| formula | space group | functional | remark | E_f [eV atom⁻¹] | measured |
|---|---|---|---|---|---|
| Cu2Fr3Br7 | #139 | r2SCAN+rVV10 | - | -1.21 | - |
| MnCuSrTe3 | #63 | r2SCAN+rVV10 | - | -0.83 | - |
| Pd9MnCa2 | #123 | r2SCAN meta-GGA | - | -0.46 | - |
| RhVNbTa | #99 | r2SCAN meta-GGA | - | -0.30 | - |
| RuRb6F12 | #148 | r2SCAN meta-GGA | - | -2.47 | - |
| tungsten(VI) oxide | #204 | r2SCAN meta-GGA | - | -2.27 | WO3 (P21/c): formation enthalpy -201.45 kcal/mol (298 K, yellow form) |
| ferrosilite (ferrous metasilicate) | #61 | GGA-PBE | - | -2.00 | formation enthalpy -2390.4 kJ/mol for Fe2Si2O6, or -2.4775 eV/atom (ferrosilite, 298 K) |
| PbCeN | P4/nmm | r2SCAN meta-GGA | - | -1.17 | - |
| VSi | #198 | HSE06 hybrid DFT | doubtful: it includes the strain energy of another functional's geometry | -0.52 | - |
| IrNiSe4 | #10 | r2SCAN+rVV10 | - | -0.35 | - |
| Ga2Pd | #140 | HSE06 hybrid DFT | - | -0.52 | - |
| TaLiNaCsS4 | #82 | GGA-PBEsol | - | -1.20 | - |
| ZnBaO | #129 | r2SCAN meta-GGA | - | -1.83 | - |
| TiCoIrSn | I-4m2 | RPA@r2SCAN | - | -0.48 | - |
| Pt14NbTi | #123 | r2SCAN meta-GGA | - | -0.45 | - |
| W6Sc2CsSi6N18 | #38 | r2SCAN meta-GGA | - | -1.14 | - |
| MnCaBr4 | #12 | r2SCAN+U+rVV10 | - | -1.76 | - |
| In4Sb3Se | #121 | GGA-PBEsol | - | -0.10 | - |
| CuCa2O2F2 | #139 | DFT-LDA | - | -2.97 | - |
| C22H26CdCl2N6O12 | #2 | r2SCAN+rVV10 | - | -0.22 | - |
| TiZrPtS6 | P3m1 | DFT-LDA | doubtful: it includes the strain energy of another functional's geometry | -1.17 | - |
| Hg4SSe3 | Cm | r2SCAN+SOC | - | -0.27 | - |
| Pd3NiO6 | #65 | r2SCAN+U | - | -0.75 | - |
| CuMgLa | #189 | r2SCAN meta-GGA | - | -0.16 | - |
| AlMoTi | #194 | SCAN+rVV10 | - | -0.30 | - |
| YSc2InN4 | P4/mmm | DFT-LDA | - | -1.60 | - |
| CuDyGe | #186 | DFT-LDA | - | -0.75 | - |
| NbO2 | C2/m | r2SCAN meta-GGA | - | -2.75 | NbO2 (I41/a): formation enthalpy -795 kJ/mol (298 K) |
| Hf2Ti2Se7Te | Pm | MACE-MPA-0 (machine-learned potential) | doubtful: it includes the strain energy of another functional's geometry | -1.16 | - |
| Cr23C6 | #225 | GGA-PBEsol | - | -0.14 | formation enthalpy -87.2 kcal/mol (298 K) |
| TaNb3Sn2 | Amm2 | optB88-vdW | doubtful: it includes the strain energy of another functional's geometry | -0.04 | - |
| Mo5Ge3 | #193 | BLYP | - | 0.16 | - |